DFT results

## MnAs(10-10)/GaP(110) stack
r2SCAN+rVV10 results
remark: this method failed a lab check: work of separation
work of separation: 1.56 J m⁻²

## Au5 Si2 Sr1 (No. 71)
r2SCAN results
N(E_F) including spin-orbit coupling: 0.29 per eV per atom

## Al2 As3 In4 N3 (No. 156)
MACE-MPA-0 (machine-learned potential) results
remark: without LO-TO splitting
highest Γ-point phonon frequency: 559 cm^-1

## celestine (strontium sulfate) (No. 62)
r2SCAN+rVV10 results
enthalpy of formation: -2.49 eV per atom
experiment: formation enthalpy -1444.7 kJ/mol, or -2.4956 eV/atom (298 K)

## rubidium carnallite (RbMgCl3·6H2O)
r2SCAN results
volume per atom: 12.9 A^3/atom

## BaCaPt2 (P-6m2)
r2SCAN results
optical absorption per unit volume of a small spherical particle in water between 400 and 700 nm: 16 μm²/μm³
optical absorption per unit volume of a small spherical particle in water between 700 and 1350 nm: 8.3 μm²/μm³

## Sn2ZrPbO6 (P4mm), at 5 GPa
LDA results
orientationally averaged effective hole mass (harmonic average): 0.731 mₑ

## KYbSe2 (R-3m)
r2SCAN+rVV10 results
G: 22.9 GPa
Young's modulus: 57.6 GPa
Poisson's ratio: 0.26
crystal density: 5.48 g/cc
bulk modulus under hydrostatic loading: 39.6 GPa
A_U: 1.0

## C1 In2 Y6 (No. 225)
r2SCAN results
d ln μ/d ln V of the magnetic moment μ: 2.52
bulk modulus under hydrostatic loading: 60.1 GPa

## Ca1 F5 Mo1 (No. 14)
r2SCAN+U shifted to the HSE06 gap results
static index of refraction (electronic only): 1.52
ε_∞: 2.32
589 nm refractive index: 1.54
static electronic birefringence: 0.020
optical birefringence at 589 nm: 0.019
Abbe number V_d: 56

## Ag1 Br5 Tl2 Zn1 (No. 36)
r2SCAN+rVV10 results
V_zz(Ag): 2.60 ×10²¹ V/m²
Ag quadrupolar asymmetry parameter η_Q: 0.21
V_zz(Zn): -1.87 ×10²¹ V/m²
Zn quadrupolar asymmetry parameter η_Q: 0.12
modulus of the zinc nuclear quadrupole coupling e²Qq/h: 5.51 MHz
highest NQR transition frequency for Zn: 1.65 MHz

## Mo1 O4 Zn2 (No. 15)
r2SCAN results
b: 10.92 Å
cell parameter along the c axis: 4.791 Å
crystal density: 5.195 g/cc
average nearest-neighbour interatomic distance: 1.863 Å
angle β between the conventional lattice vectors a and c: 115.2 deg
shortest Mo–X distance (X in the first shell): 1.772 Å

## Cs1 Ga2 Li1 S4 (No. 82)
r2SCAN results
remark: doubtful
orientationally averaged effective hole mass (harmonic average): 1.192 mₑ

## (101) Bi2 O5 Ti1 surface (No. 62), top layer half a layer of O, then O, Ti, half a layer of O and Bi
r2SCAN results
Δz of surface O (positive away from the slab center): -1.01 Å

## Nb1 O5 V1 (No. 129)
rev-vdW-DF2 results
calculated direct gap E_g,dir: 1.304 eV

## KTP-type rubidium titanyl phosphate, H_i
r2SCAN with HSE06 band edges results
E(+/0) - E_VBM: 3.99 eV
E_CBM - E(+/0): 0.80 eV

## S8 Ta1 Zr3 (No. 166)
r2SCAN+rVV10 results
optical absorption per unit volume of a small spherical particle in water between 400 and 700 nm: 12 μm²/μm³
optical absorption per unit volume of a small spherical particle in water between 700 and 1350 nm: 1.2 μm²/μm³

## RhPt6Cu (P4/mmm)
r2SCAN results
volume per atom: 14.7 A^3/atom

## Ac1 P4 Pa1 Sr2 (No. 10)
r2SCAN + SOC results
valence-band spin-splitting energy: 0.00 meV
spin-splitting parameter α of the valence band: 0.00 eV Å
spin-orbit-induced spin splitting in the conduction band: 0.00 meV
coefficient α of the linear-in-k spin splitting in the conduction band: 0.00 eV Å

## C1 Ru2 Si2 Sr2 (No. 12)
r2SCAN results
N_4d(E_F) of Sr in states/(eV·Sr atom): 0.24
N_4d(E_F) of Ru in states/(eV·Ru atom): 0.37
N_3p(E_F) of Si in states/(eV·Si atom): 0.21
N_2p(E_F) of C in states/(eV·C atom): 0.14

## ilmenite nickel titanate
optB88-vdW results
remark: not the ground state
calculated VBM–CBM gap: 0.96 eV

## Cd1 Fr1 P1 (No. 129)
r2SCAN+rVV10 shifted to the HSE06 gap results
calculated absorption onset relative to the band gap: 0.13 eV
direct absorption edge (α = 10 μm⁻¹): 2.41 eV
direct-transition absorption coefficient α(589 nm): 6.3 per μm
maximum theoretical PV efficiency for a 0.5-micrometer-thick absorber (direct absorption only): 27.5 %

## YGe3(010)/InN(10-10) stack
r2SCAN+rVV10 results
minimum distance across the interface d_min: 1.93 Å
interface dipole: 0.34 eV

## ordered Mg0.75Hg0.25Te (No. 215), temperature: 300, mass of: Hg, mass: 24.3
Boltzmann equation in r2SCAN+rVV10, with Hg's mass set to 24.3 results
r2SCAN Boltzmann-transport lattice thermal conductivity κ_lat at 300 K, averaged over x, y and z, with the mass of one element artificially changed: 5.55 W/m-K
largest eigenvalue of κ_lat (r2SCAN, phonon BTE, T = 300 K, one element's mass altered): 5.55 W/m-K
minimum over directions of the lattice thermal conductivity κ_l at 300 K from r2SCAN Boltzmann transport with mass substitution on one element: 5.55 W/m-K
r2SCAN-BTE phonon thermal conductivity anisotropy factor (highest/lowest direction) at 300 K after changing the atomic mass of one element: 1.00
isotopically pure average lattice thermal conductivity at 300 K (r2SCAN, BTE, one element's mass changed): 5.65 W/m-K
r²SCAN BTE mode-averaged phonon linewidth normalized by frequency at 300 K with mass substitution on one element: 2.30 %

## Nb2O5 (C2/m), +1.12% shear strain between [100] and [010]
HSE06+BSE results
exciton binding energy (lowest direct state): 0.661 eV
lowest optically allowed excitonic transition energy: 3.602 eV
BSE refractive index at 589 nm: 2.207
experiment: unstrained Nb2O5 (B, C2/c): refractive index 2.64 (at 632.8 nm)

## Be12GeSi8B3C9N3 (P31m)
r2SCAN results
enthalpy of formation: -0.34 eV per atom

## NiSi(001)/CaIn2P2(0001) stack
r2SCAN+rVV10 results
remark: this method failed a lab check: work of separation
work of separation: 1.96 J m⁻²

## 4H-silicon carbide (No. 186), nearest-neighbor F_C–F_i pair
HSE06 results
remark: shallow levels aren't counted
max. stable charge state: 2 e
most negative thermodynamically stable charge state: 0 e

## RbYMo2O8 (P-3m1)
r2SCAN shifted to the HSE06 gap results
direct absorption edge (α = 1 μm⁻¹): 5.64 eV
calculated absorption onset relative to the band gap: 0.09 eV
direct absorption edge (α = 10 μm⁻¹): 5.78 eV
direct-transition absorption coefficient α(589 nm): 0.00 per μm
maximum theoretical PV efficiency for a 0.5-micrometer-thick absorber (direct absorption only): 0.0 %

## Sb4 Sc1 Y3 (No. 65)
r2SCAN+rVV10 results
V_zz(Sc): -0.04 ×10²¹ V/m²

## H4 N1 O7 V3 (No. 2)
r2SCAN+U+rVV10 shifted to the HSE06 gap results
static index of refraction (electronic only): 2.21
ε_∞: 4.89
589 nm refractive index: 2.47
static electronic birefringence: 0.272
optical birefringence at 589 nm: 0.625
direct absorption edge (α = 1 μm⁻¹): 2.25 eV

## barium zirconate (BaZrO3) (No. 140)
optPBE-vdW results
CBM effective mass: 0.54 mₑ